Calculated properties

Task: estimate the DFT-r2SCAN result for LaCr2B6 in Immm.
Answer: formation energy -0.5 eV/atom

Q: What does vdW-DF3-opt2 give for orthorhombic Cs2SO4?
A: The formation energy is -2.0 eV/atom.
Measurements on it find a formation enthalpy of -2.1024 eV/atom (298 K).

Task: estimate the DFT (LDA) result for MnFe4Al3 in P4/mmm (remark: doubtful).
Answer: formation energy -0.3 eV/atom

Task: estimate the DFT-r2SCAN result for Cd2ZnSe3 in Imm2.
Answer: formation energy -0.8 eV/atom

Task: estimate the SevenNet-l3i5+D3(BJ) (machine-learned potential) result for Ba2Al2Se5 in P-3m1.
Answer: formation energy -1.3 eV/atom

Q: What does BEEF-vdW give for C16H22Br6F2N2Sn in P-1?
A: The formation energy is -0.3 eV/atom.

Task: estimate the vdW-DF2 result for rock-salt KCl in Fm-3m.
Answer: formation energy -2.3 eV/atom
Measurements on it find a formation enthalpy of -435.9 kJ/mol (sylvite, 298 K).

Q: What does r2SCAN+rVV10 give for Ba2HoInSe5 in Cmc2_1?
A: The formation energy is -1.9 eV/atom.

Task: estimate the DFT-r2SCAN result for KTaV2O8 in Pnma.
Answer: formation energy -2.7 eV/atom

Task: estimate the DFT-r2SCAN result for Ti9Cd3CN2 in P-3m1.
Answer: formation energy -0.8 eV/atom

Task: estimate the DFT-r2SCAN result for LaGaAl in P63/mmc.
Answer: formation energy -0.7 eV/atom

Task: estimate the DFT-r2SCAN result for Co5Ga3 in Cmmm.
Answer: formation energy -0.1 eV/atom

Q: What does DFT-r2SCAN give for Mn4Fe2Si3Ge3 in Imm2?
A: The formation energy is -0.1 eV/atom.

Task: estimate the r2SCAN+U result for CrP2O7 in P-1.
Answer: formation energy -2.3 eV/atom

Q: What does BEEF-vdW give for Heusler TiFe2Sn?
A: The formation energy is -0.3 eV/atom.

Q: What does DFT (LDA) give for Rb2LiGaF6 in Fm-3m (remark: doubtful: it includes the strain energy of another functional's geometry)?
A: The formation energy is -3.1 eV/atom.

Task: estimate the optB86b-vdW result for cubic NaClO3.
Answer: formation energy -0.8 eV/atom
Experiment gives it a formation enthalpy of -358.2 kJ/mol, or -0.7425 eV/atom (298 K).

Task: estimate the DFT-r2SCAN result for Ca2IrPdSn4 in Amm2.
Answer: formation energy -0.6 eV/atom

Task: estimate the r2SCAN+rVV10 result for In5Te in P-1 (ISPIN = 1).
Answer: formation energy -0.1 eV/atom

Q: What does DFT-r2SCAN give for YSbO3 in Pnma?
A: The formation energy is -2.6 eV/atom.

Q: What does r2SCAN+rVV10 give for C20H18CdN2O10 in P-1?
A: The formation energy is -0.4 eV/atom.

Q: What does r2SCAN+rVV10 give for C4H6I2S3 in P2_1/c?
A: The formation energy is 0.0 eV/atom.

Task: estimate the DFT-r2SCAN result for Sb4O4Se3 in Amm2.
Answer: formation energy -0.7 eV/atom

Q: What does DFT-r2SCAN give for ZrAuIn in F-43m?
A: The formation energy is -0.6 eV/atom.

Q: What does r2SCAN+rVV10 give for KHgSnBr5 in C2/c?
A: The formation energy is -1.0 eV/atom.

Q: What does DFT-r2SCAN give for Co4GeB in Pnma?
A: The formation energy is 0.0 eV/atom.

Q: What does DFT-HSE06 give for chalcopyrite CdGeP2?
A: The formation energy is -0.2 eV/atom.
Experiment gives it a formation enthalpy of -97.2 kJ/mol.

Q: What does DFT-r2SCAN give for RaNbO3 in Pm-3m?
A: The formation energy is -3.0 eV/atom.

Q: What does DFT-r2SCAN give for CaAgIn5 in P4/mmm?
A: The formation energy is -0.3 eV/atom.

Q: What does DFT (LDA) give for PdPtNiSi3 in R3m (remark: doubtful: it includes the strain energy of another functional's geometry)?
A: The formation energy is -0.4 eV/atom.

Q: What does DFT-r2SCAN give for KLaZnS3 in Pnma?
A: The formation energy is -1.8 eV/atom.

Task: estimate the DFT-r2SCAN result for Rh4Pt2Sn2B in I4/mmm.
Answer: formation energy -0.4 eV/atom